[r²SCAN] LaCuOTe (P4/nmm): unit cell volume = 163.7 Å³, number of formula units Z = 2
[HSE06+D3] CdLi2SiTe4 (I-42m): unit cell volume = 451.8 Å³, number of formula units Z = 2, volume per atom = 28.24 Å³